Calculated properties

Task: estimate the r2SCAN result for LaRh3 on GaN(10-10).
Answer: γ_int 0.73 J/m^2